DFT results

[DFT-r2SCAN] Sr3Pt2O6 (space group C2/c, No. 15), (010) facet, top layer a half layer of Pt, then PtO4: energy of filled surface states above the top of the valence band = 0.28 eV, bulk CBM minus lowest unoccupied surface-state energy = 1.85 eV, mean of the two principal surface stresses (tension positive) = 0.2 N/m
[r²SCAN+U+rVV10] Rb3Mn2Cl7 (space group I4/mmm, No. 139), (101) facet, top layer a half layer of Cl, then MnCl, Cl and Rb: energy of filled surface states above the top of the valence band = 0.14 eV, bulk CBM minus lowest unoccupied surface-state energy = 0.23 eV, mean of the two principal surface stresses (tension positive) = 0.1 N/m
[DFT-r2SCAN] PbZrO4 (space group I41/a, No. 88), (112) facet, top layer 2 O, then O: energy of filled surface states above the top of the valence band = 0.29 eV, bulk CBM minus lowest unoccupied surface-state energy = 0.35 eV, mean of the two principal surface stresses (tension positive) = 3.6 N/m
[DFT-r2SCAN] monoclinic SiP2O7 (space group P21/c, No. 14), (001) facet, top layer O, then O: energy of filled surface states above the top of the valence band = 1.50 eV, bulk CBM minus lowest unoccupied surface-state energy = 0.22 eV, mean of the two principal surface stresses (tension positive) = 2.1 N/m
[DFT-r2SCAN] Li5TaO5 (space group C2/m, No. 12), (110) facet, top layer a half layer of O, then Li: energy of filled surface states above the top of the valence band = 0.26 eV, mean of the two principal surface stresses (tension positive) = 0.5 N/m
[DFT-r2SCAN] Sn4(C2O4)(PO4)2 (space group P21/c), (011) surface, ending in O over SnO, P and SnO: energy of filled surface states above the top of the valence band = 0.71 eV, bulk CBM minus lowest unoccupied surface-state energy = 0.63 eV, mean of the two principal surface stresses (tension positive) = 0.4 N/m
[DFT-r2SCAN] GdB3O6 (space group C2/c, No. 15), (10-1) facet, top layer 2 O, then B: energy of filled surface states above the top of the valence band = 0.27 eV, bulk CBM minus lowest unoccupied surface-state energy = 0.27 eV, mean of the two principal surface stresses (tension positive) = 2.1 N/m
[r²SCAN+rVV10] AgC2N3 (space group P3121, No. 152), (10-10) facet, top layer N, then C, a half layer of C2N2, N, Ag and N: energy of filled surface states above the top of the valence band = 0.35 eV, mean of the two principal surface stresses (tension positive) = 0.0 N/m
[r²SCAN+rVV10] C6H15NO8 (space group P21, No. 4), (101) facet, top layer H, then 2 H (out of C2H3O5), CH, CH (out of CH2), N, H (out of 3 H), HO, H, O, 2 H (out of 3 H), 2 H, H (out of CH2), O, C2HO5 (out of C2H3O5) and C4H2: energy of filled surface states above the top of the valence band = 0.14 eV, mean of the two principal surface stresses (tension positive) = 0.0 N/m
[DFT-r2SCAN] rock-salt SrO (space group Fm-3m, No. 225), (110) facet, top layer a half layer of SrO, then SrO: energy of filled surface states above the top of the valence band = 0.20 eV, bulk CBM minus lowest unoccupied surface-state energy = 0.73 eV, mean of the two principal surface stresses (tension positive) = 0.6 N/m
[DFT-r2SCAN] PtS (space group P42/mmc), (101) surface, ending in S over 2 Pt: energy of filled surface states above the top of the valence band = 0.13 eV, mean of the two principal surface stresses (tension positive) = 0.2 N/m
[DFT-r2SCAN] WO3 (space group R-3c), (11-20) surface, ending in half a plane of W over O: energy of filled surface states above the top of the valence band = 0.19 eV, mean of the two principal surface stresses (tension positive) = 0.2 N/m